* stannite Cu2HgGeS4 (space group I-42m, No. 121): HSE06 + spin-orbit coupling undoped conductivity over relaxation time (600 K) 0.00010 ×10¹⁸ per Ω m s, undoped conductivity over relaxation time (900 K) 0.0071 ×10¹⁸ per Ω m s
* CaCu4As2 (space group R-3m, No. 166): r2SCAN lattice constant a 4.119 Å, lattice constant c 22.66 Å, density 6.645 g/cm³, mean distance to the nearest neighbour 2.517 Å
* Y2O3 (yttrium oxide), O vacancy hopping, bixbyite, doubly positive: HSE06 (remark: not checked against measurements) migration barrier (one hop, over the third shortest distance, 3.12 Å) 0.61 eV
* Sr4TiSnO8 (space group C2/m, No. 12): PBEsol formation energy -2.8 eV per atom
* SrAg2TiF8 (space group P2/m, No. 10): r2SCAN electron density of states mass 5.6 m_e, effective density of conduction states at 300 K 3.3e+20 per cm³, distance to the next conduction band 0.16 eV, hole mass 9.4 m_e, hole density of states mass 13 m_e, effective density of valence states at 300 K 1.1e+21 per cm³
* Mn3FePd4 (space group P2/m): PET-OMat-S (machine-learned potential) bulk modulus 116 GPa
* Sb (0001) on a rhombohedral perovskite-type LaAlO3 (11−20) substrate: r²SCAN+rVV10 with HSE06 band edges electron barrier 2.00 eV
* Na2Pt3Sb (space group P63/mmc, No. 194): r2SCAN formation energy -0.5 eV per atom